{"compound": "Al1 As1 O4", "space_group": "P3_121", "system": "fluorine atom occupying an oxygen lattice site, 6c site (0.11, 0.7, 0.28)", "method": "r²SCAN with HSE06 band edges", "E_ZPL (hole capture, initial charge 0) [eV]": 3.44, "lattice relaxation energy for hole capture by the 0 charge state [eV]": 2.15, "⟨ħω⟩ (h⁺ capture, initial q = 0) [meV]": 47, "Huang–Rhys factor S (lower bound, hole capture, q = 0)": 45.6, "classical activation energy for non-radiative capture of a hole by the defect with charge 0 [eV]": 0.19, "photoluminescence peak energy for radiative recombination of a valence-band hole with the defect in charge state 0 [eV]": 1.29}